PrRh2B2 (Fddd) | PBE | V/N 15.0 A^3/atom
SrGaSiH (P3m1), +2% biaxial strain parallel to (0001) | PBE | orientationally averaged effective hole mass (harmonic average) 0.516 m₀ | energy relative to the unstrained structure 6.670 meV atom⁻¹ | direction-averaged in-plane stress σip (positive for tension) 2.905 GPa